trigonal Se, Br substitutional (Br_Se) | r2SCAN+rVV10 with HSE06 band edges | (+/0) level relative to the valence band maximum 0.60 eV | donor ionization energy (+/0) 0.97 eV | acceptor ionization energy (0/-) 0.81 eV | (0/-) level's depth below the conduction band minimum 0.76 eV
Ba2ZnF7 (C2/c) | DFT-r2SCAN | Ba-5d N(EF) per eV per Ba atom 0.020 | Zn-3d N(EF) per eV per Zn atom 0.78 | F-2p N(EF) per eV per F atom 0.81
andradite (Ca3Fe2Si3O12) | optB88-vdW | polycrystalline shear modulus G 79.4 GPa | Young's modulus of a randomly oriented polycrystal 201 GPa | ν_iso 0.267 | elastic stiffness c11 260 GPa | elastic stiffness c12 86.6 GPa | elastic stiffness c13 86.6 GPa [experiment: shear modulus = 90 GPa (andradite, garnet, single crystal, 298 K, 96 mol% andradite), C11 = 289 GPa (andradite, garnet, single crystal, 298 K, 96 mol% andradite), C12 = 92 GPa (andradite, garnet, single crystal, 298 K, 96 mol% andradite)]
NbAl (Fd-3m) | DFT-r2SCAN | volume per atom 16.6 A^3/atom
TaBe (#63) | DFT-r2SCAN | ωp 5.26 eV | r.m.s. Fermi speed 4.75 ×10⁵ m/s | bulk resistivity × electron mean free path 8.93 ×10⁻¹⁶ Ω m² | smallest principal plasma frequency 4.67 eV | maximum plasma frequency 6.18 eV | ρ0λ along the best axis 6.28 ×10⁻¹⁶ Ω m²
Zn2Al2S5 (#4) | DFT-r2SCAN | mean Zn on-site force constant 110 N/m | mean Al on-site force constant 209 N/m | mean S on-site force constant 160 N/m
MgSiAsP (#24), Si-on-Mg antisite (Si_Mg), in the growth that favours it most | r2SCAN with HSE06 band edges | defect formation energy at mid-gap 1.30 eV
CuCdAuSiTe4 (#82), temperature: 600, bands: hse06, carriers: electrons, doping: 19 | strained cells' levels (r2SCAN, without spin-orbit coupling) | electron deformation potential 6.3 eV
MgIr2 (#194) | DFT-r2SCAN | heat of formation -0.32 eV atom⁻¹
Ni3GeSe2 (#194), on the lattice of Ni3GeTe2 | rev-vdW-DF2 | calculated band gap 0.00 eV
Ba8Ca8La8Bi7NbO48 (#12) | r2SCANh | volume per atom 15.2 A^3/atom
CaMg3Zn8 (R3m) | DFT-r2SCAN | avg. Bader charge (Ca) 1.28 e | avg. Bader charge (Mg) 1.52 e | avg. Bader charge (Zn) -0.73 e
Cu2FeAlO4 (#164) | DFT-PBEsol | electronic DOS in a window of about ±0.4 eV centered on the Fermi energy 0.337 states/eV per atom | electron spin polarization in an energy window around EF -91.98 % | maximum atom-resolved spin moment 0.993 μ_B
K2PuHfO6 (#225) | r2SCAN+U | avg. Bader charge (K) 0.84 e | avg. Bader charge (Pu) 2.72 e | avg. Bader charge (Hf) 2.71 e | avg. Bader charge (O) -1.19 e
Ga4GeSb2Te (#121), p-type carriers | HSE06 + SOC | Seebeck coefficient S at T = 600 K and doping concentration 1e+18 cm⁻³ 495 μV K⁻¹ | Seebeck coefficient S at T = 600 K and doping concentration 1e+19 cm⁻³ 304 μV K⁻¹ | Seebeck coefficient S at T = 600 K and doping concentration 1e+20 cm⁻³ 140 μV K⁻¹
K3Yb(SO4)3 (#9) | DFT-r2SCAN | μ0M 0.040 T
PbGeS2 (#14) | DFT-r2SCAN | volumetric mass density 5.75 g cm⁻³ | E_compound − E_competing phases 48 meV per atom | cohesion energy 3.62 eV atom⁻¹
alpha-SnO, Nd dopant on a Sn site | DFT-HSE06 (remark: further charges may be stable; 4f levels left out) | (+/0) level relative to the valence band maximum 0.30 eV | donor ionization energy (+/0) 0.01 eV
C18H15AgN4O4 (#2) | r2SCAN+rVV10 | electron band mass 11.00 m₀
CsRb2SrBr5 (#71) | DFT-HSE06 | calculated band gap 5.00 eV
Nb2S (#129), +3% uniaxial strain along [110], other dimensions held | HSE06+D3(BJ) | frequency of the lowest Γ-point optical mode (negative values denote imaginary frequencies) -76.44 1/cm
chalcopyrite CuGaTe2, temperature: 300 | DFT-r2SCAN | lattice thermal conductivity along the most conductive direction at 300 K (BTE, r2SCAN) 11.85 W m⁻¹ K⁻¹ | r2SCAN-BTE orientationally averaged lattice thermal conductivity at 300 K in the isotopically pure limit 12.08 W m⁻¹ K⁻¹ | fractional four-phonon contribution to the inverse lifetime of heat-carrying phonons at 300 K from Boltzmann transport theory at the r2SCAN level 14.8 % | phonon MFP at 50% of cumulative κL at 300 K from the Boltzmann transport equation with r2SCAN 174.7 nm | κph,a (300 K, r2SCAN BTE) 11.85 W m⁻¹ K⁻¹ | b-axis lattice thermal conductivity at 300 K from the Boltzmann transport equation with r2SCAN 11.85 W m⁻¹ K⁻¹ [experiment: thermal conductivity = 6.4 W/(m K) (chalcopyrite)]
SrSnSeS (#25) | HSE06 + SOC | intrinsic conductivity per unit relaxation time (σ/τ) at T = 300 K 0.00011 ×10¹⁸ per Ω m s | intrinsic conductivity per unit relaxation time (σ/τ) at T = 600 K 0.028 ×10¹⁸ per Ω m s | intrinsic conductivity per unit relaxation time (σ/τ) at T = 900 K 0.24 ×10¹⁸ per Ω m s
C14H13CoNO7 (#2) | r2SCAN+rVV10 | dNN(H–O) 0.98 Å | dNN(H–C) 1.08 Å | dNN(C–O) 1.25 Å | dNN(N–C) 1.35 Å | C–C nearest-neighbor distance 1.37 Å | dNN(Co–O) 2.04 Å
amorphous (Bi2O3)0.379(TeO2)0.621 | r2SCAN+rVV10 (remark: a learned potential made the glass; this method failed its lab check; its conductivities tend to be low) | Allen–Feldman κ at 600 K 0.540 W m⁻¹ K⁻¹
amorphous As5Se95 (at.%) | r2SCAN+rVV10 (remark: a learned potential made the glass) | gravimetric density 4.213 g cm⁻³ | modulus of elasticity in tension 11.531 GPa | average number of nearest neighbors per atom 2.044 | bond length (mean) 2.365 Å | formation energy per atom 0.078 eV atom⁻¹
Cs7NbIn3As5 (P-1) | r2SCAN+rVV10 | m*_DOS (electrons) 2.5 m₀ | effective conduction band density of states (300 K) 1e+20 cm⁻³ | gap to the next-higher conduction band 0.05 eV | effective mass of holes 3.2 m₀ | density-of-states mass md* for holes 3.1 m₀ | NV (300 K) 1.3e+20 cm⁻³
BiNiO3 (#146), at 600 K | r2SCAN+U | cubic-to-harmonic force ratio in percent at classical thermal displacements 24 | Γ_4ph as a percentage of Γ_total for heat-carrying phonons 9 | percentage of lattice thermal conductivity from wave-like tunnelling 18
GdAg4Ir3(SO4)8 (#12) | HSEsol | volumetric mass density 5.13 g cm⁻³ | E_compound − E_competing phases 18 meV per atom
TlNbOBr4 (C2) | DFT-r2SCAN | band gap Eg neglecting spin-orbit coupling (r2SCAN) 1.31 eV
α-quartz SiO2 (#154), As–vacancy complex (As_Si–V_Si) | DFT-r2SCAN (remark: As_Si–v_Si(-5) can rearrange into a lower defect; the host may rearrange around As_Si–v_Si(-5); As_Si–v_Si(-5) may not be converged; v_Si(-4) may not be converged) | association energy for As_Si[-] + V_Si[4-] -> (As_Si-V_Si)[5-] (positive means attraction) -0.89 eV
BiCm3Sn4O14 (#166) | r2SCAN shifted to the HSE06 gap | refractive index perpendicular to the c axis at 589 nm 2.11 | refractive index at 589 nm for light polarized along c 2.09